Computed values

nickel indium arsenide Ni7InAs2 [No. 139] by r²SCAN → colour parameter L* 81, colour parameter a* -1, CIE 1976 b* coordinate 11, CIE 1976 a,b chroma 11
CSbTiZr [No. 187] by r²SCAN → colour parameter L* 78, colour parameter a* 1, CIE 1976 b* coordinate 13, CIE 1976 a,b chroma 13
Gd2PdSi3 [P6/mmm] by r²SCAN → colour parameter L* 75, colour parameter a* -1, CIE 1976 b* coordinate 2, CIE 1976 a,b chroma 3
dysprosium magnesium silicide Dy2MgSi2 [No. 127] by r²SCAN → colour parameter L* 75, colour parameter a* -2, CIE 1976 b* coordinate 0.00, CIE 1976 a,b chroma 2
intermetallic Sr2RhIrZn6 [No. 166] by r²SCAN → colour parameter L* 68, colour parameter a* 2, CIE 1976 b* coordinate -2, CIE 1976 a,b chroma 3
SrRuGa6 [P4/mmm] by r²SCAN → colour parameter L* 78, colour parameter a* 4, CIE 1976 b* coordinate 4, CIE 1976 a,b chroma 6
intermetallic CaAu10Bi [No. 47] by r²SCAN → colour parameter L* 81, colour parameter a* 4, CIE 1976 b* coordinate 10, CIE 1976 a,b chroma 11
intermetallic Ni3AgZn4 [No. 166] by r²SCAN → colour parameter L* 75, colour parameter a* 4, CIE 1976 b* coordinate 15, CIE 1976 a,b chroma 15
calcium yttrium scandium sulfide Ca3Y3ScS8 [No. 166] by r²SCAN → colour parameter L* 37, colour parameter a* -4, CIE 1976 b* coordinate -11, CIE 1976 a,b chroma 12
intermetallic ScGa2 [No. 191] by r²SCAN → colour parameter L* 78, colour parameter a* 2, CIE 1976 b* coordinate -2, CIE 1976 a,b chroma 2
titanium nitride Ti5N2 [No. 15] by r²SCAN → colour parameter L* 76, colour parameter a* -2, CIE 1976 b* coordinate 1, CIE 1976 a,b chroma 2
ThOsSi3 [I4mm] by r²SCAN → colour parameter L* 78, colour parameter a* 1, CIE 1976 b* coordinate 2, CIE 1976 a,b chroma 2
calcium palladium antimonide Ca2Pd3Sb [No. 166] by r²SCAN → colour parameter L* 80, colour parameter a* -1, CIE 1976 b* coordinate 7, CIE 1976 a,b chroma 7
intermetallic Zr2AuAl [No. 139] by r²SCAN → colour parameter L* 72, colour parameter a* 3, CIE 1976 b* coordinate -2, CIE 1976 a,b chroma 4
Ba2Cu4InGe3 [P-4m2] by r²SCAN → colour parameter L* 75, colour parameter a* 4, CIE 1976 b* coordinate 15, CIE 1976 a,b chroma 15
intermetallic SrMg8Pd4 [No. 139] by r²SCAN → colour parameter L* 90, colour parameter a* -2, CIE 1976 b* coordinate 12, CIE 1976 a,b chroma 12
CsCl-type MnV by r²SCAN → colour parameter L* 74, colour parameter a* 2, CIE 1976 b* coordinate -2, CIE 1976 a,b chroma 3
intermetallic La2AgAl [No. 25] by r²SCAN → colour parameter L* 83, colour parameter a* -3, CIE 1976 b* coordinate 5, CIE 1976 a,b chroma 6
intermetallic Sc2RuAl [No. 123] by r²SCAN → colour parameter L* 76, colour parameter a* 1, CIE 1976 b* coordinate 0.00, CIE 1976 a,b chroma 1
intermetallic BaLaAu2 [No. 123] by r²SCAN → colour parameter L* 79, colour parameter a* -6, CIE 1976 b* coordinate 33, CIE 1976 a,b chroma 34
barium platinum antimonide Ba2PtSb2 [No. 12] by r2SCAN+rVV10 → colour parameter L* 68, colour parameter a* 1, CIE 1976 b* coordinate 1, CIE 1976 a,b chroma 1
scandium tantalum ruthenium silicide Sc2TaRu5Si2 [No. 127] by r²SCAN → colour parameter L* 77, colour parameter a* -1, CIE 1976 b* coordinate -1, CIE 1976 a,b chroma 2
YPd3 [P63/mmc] by r²SCAN → colour parameter L* 75, colour parameter a* 1, CIE 1976 b* coordinate -4, CIE 1976 a,b chroma 4
lanthanum scandium telluride La3ScTe4 [No. 65] by r2SCAN+rVV10 → colour parameter L* 48, colour parameter a* 12, CIE 1976 b* coordinate 3, CIE 1976 a,b chroma 12